First-principles data

Zr2ZnN (Cmcm); r²SCAN; elastic constant C44: 79.3 GPa; elastic constant C55: 102 GPa; elastic constant C66: 78.3 GPa
InZn2AsO6 (C2/c); r²SCAN; elastic constant C11: 206 GPa; elastic constant C12: 92.9 GPa; elastic constant C13: 108 GPa; elastic constant C22: 284 GPa; elastic constant C23: 137 GPa; elastic constant C33: 330 GPa
AlBiS3 (Ama2); r2SCAN+rVV10 (remark: elastically unstable); elastic constant C44: -9.0 GPa; elastic constant C55: 29.1 GPa; elastic constant C66: -7.1 GPa
Ti2ON2 (P1); r²SCAN; elastic constant C44: 116 GPa; elastic constant C55: 117 GPa; elastic constant C66: 118 GPa; elastic constant C14: 2.3 GPa; elastic constant C15: -1.9 GPa; elastic constant C16: -1.7 GPa
Ru4BiY3O14 (R-3m); r²SCAN; elastic constant C11: 327 GPa; elastic constant C12: 136 GPa; elastic constant C13: 140 GPa; elastic constant C33: 323 GPa; elastic constant C44: 88.3 GPa; elastic constant C14: -2.9 GPa
PtRuNb14 (Cmmm); r²SCAN; elastic constant C44: 84.6 GPa; elastic constant C55: 51.2 GPa; elastic constant C66: 30.0 GPa
ScAlB3 (Cmcm); r²SCAN; elastic constant C44: 239 GPa; elastic constant C55: 155 GPa; elastic constant C66: 180 GPa
Sr2Ga2Al (C2/m); r²SCAN; elastic constant C11: 68.5 GPa; elastic constant C12: 19.7 GPa; elastic constant C13: 24.5 GPa; elastic constant C22: 80.9 GPa; elastic constant C23: 22.4 GPa; elastic constant C33: 71.9 GPa
Au9Hf (C2/m); r²SCAN; elastic constant C46: 3.8 GPa
Zr4Sr4O11 (Pm); r²SCAN; elastic constant C46: -0.3 GPa
La2Mn3FeGe4 (P-4m2); r²SCAN; elastic constant C11: 153 GPa; elastic constant C12: 49.4 GPa; elastic constant C13: 50.9 GPa; elastic constant C33: 128 GPa; elastic constant C44: 66.1 GPa; elastic constant C66: 53.6 GPa
ZnMnLa2C (P4/mmm); r²SCAN; elastic constant C11: 156 GPa; elastic constant C12: 24.7 GPa; elastic constant C13: 28.6 GPa; elastic constant C33: 154 GPa; elastic constant C44: 37.3 GPa; elastic constant C66: 21.8 GPa
V2ZnMgO6 (Cm); r2SCAN+U; elastic constant C46: -11.4 GPa
Fe2CaPN (Cmcm); r²SCAN; elastic constant C11: 200 GPa; elastic constant C12: 73.7 GPa; elastic constant C13: 66.9 GPa; elastic constant C22: 277 GPa; elastic constant C23: 45.2 GPa; elastic constant C33: 224 GPa
TaWIr6 (P-6m2); r²SCAN; elastic constant C11: 657 GPa; elastic constant C12: 210 GPa; elastic constant C13: 212 GPa; elastic constant C33: 715 GPa; elastic constant C44: 183 GPa
MgLa2S3 (P-3m1); r²SCAN; elastic constant C11: 120 GPa; elastic constant C12: 48.7 GPa; elastic constant C13: 59.5 GPa; elastic constant C33: 125 GPa; elastic constant C44: 51.5 GPa; elastic constant C14: 8.1 GPa